Simulation summary

r2SCAN meta-GGA gives Mn4TiS8 (space group R-3m, no. 166) a states at the Fermi level per eV per atom of its element (Mn 3d) of 0.35, a states at the Fermi level per eV per atom of its element (Ti 3d) of 1.18 and a states at the Fermi level per eV per atom of its element (S 3p) of 0.30. r2SCAN meta-GGA gives Hf2Pd3Cu (space group P4mm, no. 99) a states at the Fermi level per eV per atom of its element (Hf 5d) of 0.43, a states at the Fermi level per eV per atom of its element (Pd 4d) of 0.085 and a states at the Fermi level per eV per atom of its element (Cu 3d) of 0.029. r2SCAN meta-GGA predicts that Hf3GeCN (space group P-3m1) has a states at the Fermi level per eV per atom of its element (Hf 5d) of 0.40, a states at the Fermi level per eV per atom of its element (Ge 4s) of 0.016, a states at the Fermi level per eV per atom of its element (Ge 4p) of 0.20, a states at the Fermi level per eV per atom of its element (C 2p) of 0.050 and a states at the Fermi level per eV per atom of its element (N 2p) of 0.080. r2SCAN+rVV10 gives La8ZnBi5 (space group I-4, no. 82) a states at the Fermi level per eV per atom of its element (La 5d) of 1.36, a states at the Fermi level per eV per atom of its element (La 4f) of 0.12, a states at the Fermi level per eV per atom of its element (Zn 3d) of 0.026, a states at the Fermi level per eV per atom of its element (Bi 6s) of 0.012 and a states at the Fermi level per eV per atom of its element (Bi 6p) of 0.13. r2SCAN meta-GGA gives La2Co3CuAs4 (space group P-4m2, no. 115) a states at the Fermi level per eV per atom of its element (La 5d) of 0.24, a states at the Fermi level per eV per atom of its element (La 4f) of 0.077, a states at the Fermi level per eV per atom of its element (Co 3d) of 0.52, a states at the Fermi level per eV per atom of its element (Cu 3d) of 0.062, a states at the Fermi level per eV per atom of its element (As 4s) of 0.020 and a states at the Fermi level per eV per atom of its element (As 4p) of 0.18. r2SCAN+U predicts that MnIrO4 (space group Cmmm) has a states at the Fermi level per eV per atom of its element (Mn 3d) of 0.23, a states at the Fermi level per eV per atom of its element (Ir 5d) of 0.40 and a states at the Fermi level per eV per atom of its element (O 2p) of 0.14. r2SCAN meta-GGA gives Mn4Se2S3 (space group C2/m, no. 12) a states at the Fermi level per eV per atom of its element (Mn 3d) of 0.23, a states at the Fermi level per eV per atom of its element (Se 4p) of 0.44 and a states at the Fermi level per eV per atom of its element (S 3p) of 0.25. r2SCAN meta-GGA predicts that ScPt (space group Cmcm, no. 63) has a states at the Fermi level per eV per atom of its element (Sc 3d) of 0.83 and a states at the Fermi level per eV per atom of its element (Pt 5d) of 0.14. r2SCAN meta-GGA predicts that Eu4LuSn3S12 (space group Pmc2_1, no. 26) has a states at the Fermi level per eV per atom of its element (S 3p) of 0.042. r2SCAN meta-GGA gives Ti4Rh2Pd3 (space group C2/m, no. 12) a states at the Fermi level per eV per atom of its element (Ti 3d) of 1.16, a states at the Fermi level per eV per atom of its element (Rh 4d) of 0.37 and a states at the Fermi level per eV per atom of its element (Pd 4d) of 0.21. r2SCAN+rVV10 predicts that Sn3TeS2 (space group Immm, no. 71) has a states at the Fermi level per eV per atom of its element (Sn 5s) of 0.007, a states at the Fermi level per eV per atom of its element (Sn 5p) of 0.030, a states at the Fermi level per eV per atom of its element (Te 5s) of 0.005, a states at the Fermi level per eV per atom of its element (Te 5p) of 0.022 and a states at the Fermi level per eV per atom of its element (S 3p) of 0.009. r2SCAN meta-GGA gives orthorhombic Er5Si4 a states at the Fermi level per eV per atom of its element (Er 5d) of 0.96 and a states at the Fermi level per eV per atom of its element (Si 3p) of 0.20. r2SCAN meta-GGA gives Ni2Rh2Ir5 (space group C2/m, no. 12) a states at the Fermi level per eV per atom of its element (Ni 3d) of 1.03, a states at the Fermi level per eV per atom of its element (Rh 4d) of 0.99 and a states at the Fermi level per eV per atom of its element (Ir 5d) of 0.99. r2SCAN+rVV10 gives Sr4Bi11 (space group P-1) a states at the Fermi level per eV per atom of its element (Sr 4d) of 0.28, a states at the Fermi level per eV per atom of its element (Bi 6s) of 0.032 and a states at the Fermi level per eV per atom of its element (Bi 6p) of 0.47. r2SCAN meta-GGA gives Yb2Fe12P7 (space group P-6, no. 174) a states at the Fermi level per eV per atom of its element (Yb 5d) of 0.23, a states at the Fermi level per eV per atom of its element (Yb 4f) of 0.72, a states at the Fermi level per eV per atom of its element (Fe 3d) of 0.70 and a states at the Fermi level per eV per atom of its element (P 3p) of 0.16. r2SCAN meta-GGA predicts that LaNiAl6 (space group P4/mmm, no. 123) has a states at the Fermi level per eV per atom of its element (La 5d) of 0.29, a states at the Fermi level per eV per atom of its element (La 4f) of 0.11, a states at the Fermi level per eV per atom of its element (Ni 3d) of 0.10 and a states at the Fermi level per eV per atom of its element (Al 3p) of 0.16. r2SCAN meta-GGA predicts that Ca2Au4Ga3Ge (space group P-4m2) has a states at the Fermi level per eV per atom of its element (Ca 3d) of 0.35, a states at the Fermi level per eV per atom of its element (Au 5d) of 0.11, a states at the Fermi level per eV per atom of its element (Ga 4s) of 0.072, a states at the Fermi level per eV per atom of its element (Ga 4p) of 0.51, a states at the Fermi level per eV per atom of its element (Ge 4s) of 0.067 and a states at the Fermi level per eV per atom of its element (Ge 4p) of 0.32. r2SCAN meta-GGA gives Rh2VAl (space group I4/mmm, no. 139) a states at the Fermi level per eV per atom of its element (Rh 4d) of 0.31, a states at the Fermi level per eV per atom of its element (V 3d) of 0.89 and a states at the Fermi level per eV per atom of its element (Al 3p) of 0.18. r2SCAN+U gives Rb5Np2Cl12 (space group P-1, no. 2) a states at the Fermi level per eV per atom of its element (Np 6d) of 0.041, a states at the Fermi level per eV per atom of its element (Np 5f) of 3.68 and a states at the Fermi level per eV per atom of its element (Cl 3p) of 0.082. r2SCAN meta-GGA predicts that TiCrAl6 (space group P4/mmm, no. 123) has a states at the Fermi level per eV per atom of its element (Ti 3d) of 0.88, a states at the Fermi level per eV per atom of its element (Cr 3d) of 0.39 and a states at the Fermi level per eV per atom of its element (Al 3p) of 0.12. r2SCAN meta-GGA predicts that Sr2NiAuIn4 (space group Amm2, no. 38) has a states at the Fermi level per eV per atom of its element (Sr 4d) of 0.37, a states at the Fermi level per eV per atom of its element (Ni 3d) of 0.45, a states at the Fermi level per eV per atom of its element (Au 5d) of 0.065, a states at the Fermi level per eV per atom of its element (In 5s) of 0.060 and a states at the Fermi level per eV per atom of its element (In 5p) of 0.41. r2SCAN meta-GGA gives Zr3Pd3Zn2Al (space group Amm2) a states at the Fermi level per eV per atom of its element (Zr 4d) of 1.07, a states at the Fermi level per eV per atom of its element (Pd 4d) of 0.17, a states at the Fermi level per eV per atom of its element (Zn 3d) of 0.010 and a states at the Fermi level per eV per atom of its element (Al 3p) of 0.54. r2SCAN meta-GGA predicts that Sr2Ca2Ga3 (space group C2/m, no. 12) has a states at the Fermi level per eV per atom of its element (Sr 4d) of 0.60, a states at the Fermi level per eV per atom of its element (Ca 3d) of 0.32, a states at the Fermi level per eV per atom of its element (Ga 4s) of 0.035 and a states at the Fermi level per eV per atom of its element (Ga 4p) of 0.60. r2SCAN meta-GGA predicts that HfCoIn (space group P-62m, no. 189) has a states at the Fermi level per eV per atom of its element (Hf 5d) of 0.73, a states at the Fermi level per eV per atom of its element (Co 3d) of 0.78, a states at the Fermi level per eV per atom of its element (In 5s) of 0.016 and a states at the Fermi level per eV per atom of its element (In 5p) of 0.41. r2SCAN meta-GGA predicts that Y3Ni2Si2 (space group Immm, no. 71) has a states at the Fermi level per eV per atom of its element (Y 4d) of 0.57, a states at the Fermi level per eV per atom of its element (Ni 3d) of 0.51 and a states at the Fermi level per eV per atom of its element (Si 3p) of 0.35. r2SCAN meta-GGA predicts that HfSe (space group I4_1md, no. 109) has a states at the Fermi level per eV per atom of its element (Hf 5d) of 0.022 and a states at the Fermi level per eV per atom of its element (Se 4p) of 0.001. r2SCAN meta-GGA predicts that Sc4MgIr2Zn (space group R-3m, no. 166) has a states at the Fermi level per eV per atom of its element (Sc 3d) of 0.66, a states at the Fermi level per eV per atom of its element (Ir 5d) of 0.26 and a states at the Fermi level per eV per atom of its element (Zn 3d) of 0.020. r2SCAN+rVV10 predicts that HfNbS4 (space group C2/m, no. 12) has a states at the Fermi level per eV per atom of its element (Hf 5d) of 0.33, a states at the Fermi level per eV per atom of its element (Nb 4d) of 1.28 and a states at the Fermi level per eV per atom of its element (S 3p) of 0.15. r2SCAN meta-GGA predicts that Ca3Pt2Au (space group Cmmm) has a states at the Fermi level per eV per atom of its element (Ca 3d) of 0.23, a states at the Fermi level per eV per atom of its element (Pt 5d) of 0.086 and a states at the Fermi level per eV per atom of its element (Au 5d) of 0.030. r2SCAN+rVV10 gives NbBeBi (space group Cmcm, no. 63) a states at the Fermi level per eV per atom of its element (Nb 4d) of 0.58, a states at the Fermi level per eV per atom of its element (Bi 6s) of 0.022 and a states at the Fermi level per eV per atom of its element (Bi 6p) of 0.32. r2SCAN meta-GGA gives La5YSn3 (space group P6_3/mcm, no. 193) a states at the Fermi level per eV per atom of its element (La 5d) of 0.70, a states at the Fermi level per eV per atom of its element (La 4f) of 0.088, a states at the Fermi level per eV per atom of its element (Y 4d) of 1.14, a states at the Fermi level per eV per atom of its element (Sn 5s) of 0.017 and a states at the Fermi level per eV per atom of its element (Sn 5p) of 0.17. r2SCAN meta-GGA predicts that Sr2NiCuAl4 (space group Amm2, no. 38) has a states at the Fermi level per eV per atom of its element (Sr 4d) of 0.53, a states at the Fermi level per eV per atom of its element (Ni 3d) of 0.37, a states at the Fermi level per eV per atom of its element (Cu 3d) of 0.076 and a states at the Fermi level per eV per atom of its element (Al 3p) of 0.41.